Simulation summary

HSE06 gives Zr2CO (space group R-3m) (uniaxially strained by +0.5% along [0001]) a DOS within ~0.2 eV of E_F of 0.232 states/eV per atom, a mean Fermi speed of 7.401 10⁵ m/s, an elastic strain energy of 0.259 meV atom⁻¹ and an applied uniaxial stress (σ > 0 for tension) of 1.397 GPa.